Computed values

According to PET-OMAD-S (machine-learned potential), W₈NbMo [#2] (-4.5% biaxial strain parallel to (001)) has a lowest zone-center optical phonon frequency (negative if imaginary) of 137.5 cm^-1. At the r2SCAN+U level, 12R-Cs₂NaCrF₆ shows a modulus of rigidity of 20.2 GPa, a Young's modulus of elasticity of 51.8 GPa, a Poisson's ratio of 0.28, a density of 4.45 g/cm3, a bulk modulus of elasticity of 39.6 GPa and a universal anisotropy index A^U of 0.10. According to DFT (r2SCAN), Bi on Ge's site next to Bi on Ge's site in diamond-cubic Ge [Fd-3m] has a binding energy (Bi_Ge• + Bi_Ge• -> (Bi_Ge-Bi_Ge)••, positive means attraction) of -0.33 eV. According to r2SCAN + spin-orbit coupling, MgHfCo₂ [#123] has an orbital moment μL of Co for spins parallel to the c axis of 0.051 μB and an orbital contribution to the Co magnetic moment with spins oriented along the a axis of 0.050 μB.